Crystal  Functional  Result
bilayer with arsenene on top of SnSb₂Te₄  r²SCAN+rVV10  binding energy 13.5 meV/Å²; spacing 3.61 Å; interface dipole 0.0368 eV
bilayer with PtS₂ on top of PtSe₂  r²SCAN+rVV10  binding energy 14.87 meV/Å²; spacing 3.365 Å; interface dipole 0.059 eV
WSSe on HfS2  r²SCAN+rVV10  binding energy 15.9 meV/Å²; spacing 3.45 Å; interface dipole -0.0713 eV
bilayer with PtSTe on top of Mo₀.₇₅W₀.₂₅S₂  r²SCAN+rVV10  binding energy 16.23 meV/Å²; spacing 3.643 Å; interface dipole -0.128 eV
bilayer with InSe on top of PbI₂  r²SCAN+rVV10  binding energy 9.50 meV/Å²; spacing 3.64 Å
bilayer with HfNI on top of SnSe  r²SCAN+rVV10  binding energy 17.61 meV/Å²; spacing 3.581 Å; interface dipole -0.144 eV
bilayer with LaOI on top of WSi₂N₄  r²SCAN+rVV10  binding energy 14.3 meV/Å²; spacing 3.55 Å; interface dipole 0.0499 eV
SiH on GeH  r²SCAN+rVV10  binding energy 5.35 meV/Å²; spacing 1.97 Å; interface dipole -0.0256 eV
bilayer with MoSTe on top of MoSe₂  r²SCAN+rVV10  binding energy 17.86 meV/Å²; spacing 3.733 Å; interface dipole -0.118 eV
bilayer with MoS₂ on top of WS₂  r²SCAN+rVV10  binding energy 17.86 meV/Å²; spacing 3.397 Å; interface dipole 0.022 eV